When Se vacancy in Li2ZnSnSe4 (space group Pc) (site 2a at 0.87 0.35 0.75) is calculated with r2SCAN with HSE06 band edges (remark: further charges may be stable), the (+2/+1) defect level above the top of the valence band is 0.57 eV, the (+2/+1) defect level below the bottom of the conduction band is 2.00 eV, the (+1/0) defect level above the top of the valence band is 0.77 eV and the (+1/0) defect level below the bottom of the conduction band is 1.80 eV.

When V_Mg in tetragonal MgBeSn2P4 (space group I-4) is calculated with r2SCAN with HSE06 band edges (remark: further charges may be stable), the (+2/+1) defect level above the top of the valence band is 0.41 eV, the (+2/+1) defect level below the bottom of the conduction band is 1.46 eV, the (+1/0) defect level above the top of the valence band is 0.77 eV, the (+1/0) defect level below the bottom of the conduction band is 1.11 eV, the (0/-2) defect level above the top of the valence band is 1.08 eV and the (0/-2) defect level below the bottom of the conduction band is 0.80 eV.

When S_Bi in monoclinic BiScS3 (space group P2_1/m) is calculated with HSE06 hybrid DFT, the (+1/-1) defect level above the top of the valence band is 0.73 eV and the (+1/-1) defect level below the bottom of the conduction band is 1.08 eV.

When O on As's site in Al2SbAs (space group P-4m2) is calculated with HSE06 hybrid DFT, the (+1/-1) defect level above the top of the valence band is 0.85 eV and the (+1/-1) defect level below the bottom of the conduction band is 0.54 eV.

We ran DD-RSH-CAM on Zr_Li in ferroelectric lithium metaniobate and found that its (+3/+2) defect level above the top of the valence band is 4.69 eV and its (+3/+2) defect level below the bottom of the conduction band is 1.51 eV.

We ran r2SCAN with HSE06 band edges on S_i in vysotskite (palladium monosulfide) (space group P4_2/m) and found that its (+2/+1) defect level above the top of the valence band is 0.79 eV, its (+2/+1) defect level below the bottom of the conduction band is 0.06 eV, its (+1/0) defect level above the top of the valence band is 0.83 eV and its (+1/0) defect level below the bottom of the conduction band is 0.02 eV.

When interstitial H in ZnBeTe2 (space group Pmn21) is calculated with HSE06 hybrid DFT, the (+1/-1) defect level above the top of the valence band is 0.48 eV and the (+1/-1) defect level below the bottom of the conduction band is 2.09 eV.

When Nb on Zr's site in Ba3Zr2O7 (space group I4/mmm) is calculated with DD-RSH-CAM (remark: further charges may be stable), the (+1/0) defect level above the top of the valence band is 4.41 eV, the (+1/0) defect level below the bottom of the conduction band is 1.52 eV, the (0/-1) defect level above the top of the valence band is 5.31 eV and the (0/-1) defect level below the bottom of the conduction band is 0.62 eV.